DFT results

a calculation of effective masses (r²SCAN on HSE06's structure, without spin-orbit coupling) gives CuKSe₃Zr (#63) a ⟨m_h*⟩ of 0.48 mₑ, an electron density-of-states effective mass of 1.64 mₑ, a m*_e along the lightest axis of 0.26 mₑ, a heaviest principal electron mass of 7.74 mₑ, an interband spacing to the next-higher band at the electron band edge of 0.10 eV and a m*_DOS,h of 0.97 mₑ.

r²SCAN+rVV10, averaged at 300 K predicts that Al₄InP₅ (#82) has a ⟨m_h*⟩ of 0.61 mₑ.

r²SCAN+rVV10, averaged at 300 K gives zinc indium selenide (ZnIn₂Se₄) (#160) a ⟨m_h*⟩ of 0.75 mₑ.

r²SCAN+rVV10, averaged at 300 K gives Au₃LiS₂ (#66) a ⟨m_h*⟩ of 0.48 mₑ.